First-principles data

(11-20) Ru3PuB2 surface [No. 191], half a plane of Ru termination above PuRuB2 by r²SCAN => Ru magnetic moment (topmost sites, within atomic spheres) 0.34 Bohr magnetons, Pu magnetic moment (topmost sites, within atomic spheres) 4.63 Bohr magnetons
(0 0 1) MnLaTeO6 surface [No. 15], half a plane of La termination above O by r2SCAN+U => Mn magnetic moment (topmost sites, within atomic spheres) 3.27 Bohr magnetons
(1 0 1) SrVAs2O8 surface [No. 12], O termination above O and 2 O by r2SCAN+U => V magnetic moment (topmost sites, within atomic spheres) 0.78 Bohr magnetons
VCrB3 [Cmcm], (131) surface, ending in B over CrB2 by r²SCAN => Cr magnetic moment (topmost sites, within atomic spheres) 1.91 Bohr magnetons
(1 1 0) PtU2C2 surface [No. 139], PtU2C2 termination above PtU2C2 by r²SCAN => U magnetic moment (topmost sites, within atomic spheres) 1.52 Bohr magnetons